Simulation summary

According to r2SCAN meta-GGA, HfPtAu (I4mm, tetragonal) has an ε2^inter(0.5 eV) of 0.15, an ε2^inter(0.75 eV) of 2.0, an ε2^inter(1 eV) of 4.1, an ε2^inter(1.25 eV) of 6.6, an ε2^inter(1.5 eV) of 13 and an ε2^inter(2 eV) of 7.9. At the r2SCAN meta-GGA level, La3Pt2Au3 (Cmcm, orthorhombic) shows an ε2^inter(0.5 eV) of 73, an ε2^inter(0.75 eV) of 54, an ε2^inter(1 eV) of 29, an ε2^inter(1.25 eV) of 22, an ε2^inter(1.5 eV) of 18 and an ε2^inter(2 eV) of 12.